Simulation summary

| formula | symmetry | system | method | remark | result |
|---|---|---|---|---|---|
| LaPdSi | P63/mmc | - | MS-PBEl | - | near-Fermi-level density of states (DOS, window half-width ≈ 0.2 eV) 0.807 states/eV per atom |
| HfMo5 | P4/mmm | - | BEEF-vdW | - | wavenumber of the lowest-lying optical phonon at the Brillouin zone centre (negative if imaginary) 82.60 1/cm |
| KBr2Cl | #8 | - | r2SCAN+rVV10 shifted to the HSE06 gap | - | computed absorption onset relative to the band gap 0.34 eV; direct absorption edge (α = 10 μm⁻¹) 3.53 eV; absorption coefficient at 589 nm from direct transitions 0.00 per μm; photovoltaic efficiency limit of a 0.5 μm film from direct optical transitions 1.2 % |
| TlRuO3 | #148 | - | DFT-HSE06 | - | computed bandgap 0.99 eV |
| ordered CuGaSe1.5S0.5 | #5 | Pm-for-Cu substitution | r2SCAN with HSE06 band edges | further charges may be stable | ZPL energy for hole capture by the 0 charge state 1.20 eV; relaxation energy E_rel (hole capture, initial charge 0) 0.47 eV; mean energy of the phonons coupled to hole capture by a centre of charge 0 20 meV; lower bound on the Huang–Rhys factor S for hole capture in charge state 0 23.0; classical NMP hole-capture barrier (initial charge state 0) 0.29 eV; emission peak energy for radiative hole capture in charge state 0 0.73 eV |
| K3BaNb2As4 | #8 | double counting: fixed, bands: r2scan, kelvin: 600 | r2SCAN+DMFT at 600 K with a fixed double counting, paramagnetic | - | computed paramagnetic-phase band gap from dynamical mean-field theory 0.0 eV; max. long-lived local moment m_z (DMFT, PM phase) 0.41 Bohr magnetons; max. local √⟨m_z²⟩ (DMFT) 1.68 Bohr magnetons |
| Cs3MoO3H3 | #146 | [1-100] axis strained uniaxially by -1% | DFT-HSE06 | - | unit cell dimension c 16.29 angstrom; theoretical density 4.385 g cm⁻³; mean NN distance 2.163 angstrom; shortest Cs–X distance (X in the first shell) 2.900 angstrom; maximum first-shell bond length around cesium 3.230 angstrom; mean lateral strain ε_lat 0.335 % |
| Cu3VSe2S2 | #35 | - | DFT-r2SCAN | - | B_0 43 GPa |